{"compound": "LaTiO₂N", "space_group": "Pnma, #62", "method": "DFT (PBE)", "volume of the conventional unit cell (Z = 4) [Å³]": 247.8, "volume per atom [Å³]": 12.39}
{"compound": "TlScCdF₆", "space_group": "P312, #149", "method": "DFT (PBEsol)", "conventional cell volume [Å³]": 164.7, "number of formula units Z": 1}